Computed values

Within r2SCAN+rVV10, Ta<sub>2</sub>O<sub>5</sub>-HfO<sub>2</sub>-Y<sub>2</sub>O<sub>3</sub> glass (32.6 mol% Ta<sub>2</sub>O<sub>5</sub> and 18.9 mol% Y<sub>2</sub>O<sub>3</sub>, balance HfO<sub>2</sub>) (remark: a learned potential made the glass) is found to have a density of 7.909 g/cm³, a Young's modulus of 108.302 GPa, a mean coordination of the cations of 6.186, a mean bond length of 2.107 Å and a formation energy of -3.455 eV/atom.
Within r2SCAN+rVV10, amorphous In11Te89 (remark: a learned potential made the glass) is found to have a density of 5.726 g/cm³, a Young's modulus of 19.561 GPa, a mean coordination of 2.618, a mean bond length of 2.866 Å and a formation energy of 0.008 eV/atom.
cubic Ag<sub>3</sub>ZrF<sub>8</sub> (No. 221) was studied in r²SCAN, where its density equals 5.82 g/cm³.
Within HSE06, rhombohedral La<sub>3</sub>Au<sub>3</sub>Bi<sub>2</sub>SbH<sub>3</sub> (No. 146) is found to have a density of 9.928 g/cm³, a mean distance to the nearest neighbour of 2.221 Å, a lattice constant a of 8.000 Å, a lattice constant c of 14.04 Å and a mean distance from the Bi site to its 3 nearest neighbours of 2.850 Å.